Calculated properties

Cs2HgPdCl6 (space group I4/mmm) by HSE06 hybrid DFT → magnetic moment 0.00 μB per atom
potassium tantalate (KTaO3) (space group Pm-3m), -3.6% biaxial strain in the (001) plane by DFT (PBEsol) → ρ 7.439 g cm⁻³, mean nearest-neighbour distance 2.102 Å, d_min(Ta–first shell) 1.923 Å, longest center-to-vertex distance in the Ta coordination polyhedron 2.022 Å, out-of-plane strain ε_⊥ for the (001) orientation 1.349 %; vs observed: unstrained KTaO3 (perovskite type, Pm-3m): density = 7.013 g/cm³ (X-ray cell volume)
B2NbO6Rb (space group Pmn21) by r2SCAN meta-GGA → larger of the average electron and hole effective masses 2.34 mₑ, heavier-to-lighter carrier mean effective mass ratio 1.90
CaInRh (space group Pnma) by r2SCAN meta-GGA → magnetic moment 0.00 μB per atom
antimony telluride (Sb2Te3) (space group R-3m), isolated sheet, 2 layers by r2SCAN+rVV10 → calculated lowest direct bandgap 0.503 eV
FeO6Ra2Ru (space group P-6m2), double counting: following, kelvin: 600 by PBEsol+DMFT at 600 K, paramagnetic → PM-phase electronic gap within DMFT 0.6 eV, maximum persistent local magnetic moment along one axis in the paramagnetic state (DMFT) 4.6 μ_B, max. local √⟨m_z²⟩ (DMFT) 4.66 μ_B
Br2N2NbY, isolated sheet by DFT (PBE) (remark: doubtful) → electron affinity 5.80 eV
SnNbS4 (space group P-3m1) by r2SCAN meta-GGA → ρ 4.19 g cm⁻³, formation energy with respect to competing phases 57 meV atom⁻¹, cohesion energy 4.38 eV atom⁻¹, DOS at E_F 0.25 per eV per atom
hexagonal GaTe (space group P63/mmc), sheet, 1 layer by r2SCAN+D3(BJ) → energy of cleavage 0.24 J m⁻²
Ca2SbTe4Tl (space group C2/c) by r2SCAN+rVV10 → ρ 5.80 g cm⁻³, formation energy with respect to competing phases 65 meV atom⁻¹, cohesion energy 3.47 eV atom⁻¹
CuIr2W (space group P4/mmm) by DFT-LDA → calculated bandgap energy 0.00 eV
CsPS4Zn (space group I-4) by DFT (PBEsol) → E_f -0.61 eV atom⁻¹
Cu3O4 (space group P21/c) by DFT (PBE) → maximum atomic magnetic moment μ_max 0.14 μ_B, magnetization 0.11 T, spin polarization ratio at the Fermi energy (absolute value) 26 %, energy of the lowest non-ferromagnetic order relative to the ferromagnetic state 4.6 meV per magnetic atom
Ga2HfS4 (space group P3m1) by r2SCAN+rVV10 → ρ 4.78 g cm⁻³, formation energy with respect to competing phases 4 meV atom⁻¹, cohesion energy 4.79 eV atom⁻¹
B2 HfRu (space group Pm-3m) by WC → calculated bandgap energy 0.00 eV
NaAsTe2 (space group Cc) by r2SCANh → volume per atom 32.8 A^3/atom